Computed values

When Sc2Hf3N4 (C2/m) is calculated with r²SCAN, the volume of the conventional unit cell (Z = 2) is 230.9 Å³.

We ran PBEsol on AgCS3 (R-3c) and found that its unit-cell volume (hexagonal axes, 30 atoms) is 548.1 Å³.

We ran r2SCAN+rVV10 on PuO2(O2)·4H2O (C2/c) and found that its cell volume V is 629.7 Å³ and its number of formula units Z is 4.

We ran r²SCAN on MgCdBeZnS4 (I-4) and found that its volume of the unit cell (16 atoms) is 322.2 Å³.

We ran r2SCAN+rVV10 on Pb3Ga2I8 (C2/m) and found that its conventional cell volume is 1112 Å³ and its number of atoms in the cell is 26.

We ran PBEsol on CdMnSeTe (Cm) and found that its conventional cell volume (24 atoms) is 698.1 Å³ and its volume per atom is 29.09 Å³.

We ran MACE-MPA-0 (machine-learned potential) on cubic perovskite SrSnO3 and found that its volume of the unit cell is 69.38 Å³ and its number of atoms in the cell is 5.

We ran r²SCAN on Sc3V5N (P4/mmm) and found that its volume of the conventional unit cell (Z = 1) is 139.6 Å³.

We ran PBEsol on CaTiN2 (I4_1/amd) and found that its unit cell volume (16 atoms) is 182.5 Å³.

When Ga4Al2P5Sb (Pm) is calculated with PET-MAD-S 1.6 (machine-learned potential), the volume of the conventional unit cell is 259.9 Å³, the number of atoms in the cell is 12 and the volume per atom is 21.66 Å³.

We ran PBEsol on FeCoNi2 (Pmm2) and found that its conventional cell volume (Z = 3) is 126.8 Å³.

When MoAgPt (I4mm) is calculated with PBEsol, the unit-cell volume is 92.94 Å³ and the number of atoms in the cell is 6.